DFT results

| formula | symmetry | method | onset of direct absorption at 1 per μm [eV] | calculated onset above band gap [eV] | onset of direct absorption at 10 per μm [eV] | direct absorption at 589 nm [per μm] | efficiency of an ideal solar cell 0.5 μm thick by direct absorption [%] |
|---|---|---|---|---|---|---|---|
| CsKSnS3 | C2/m | r²SCAN+rVV10 shifted to the HSE06 gap | 3.53 | 0.13 | 3.96 | 0.00 | 1.1 |
| CrFrMo2O8 | #164 | r²SCAN+U shifted to the HSE06 gap | 4.48 | 0.29 | 4.95 | 0.00 | 0.0 |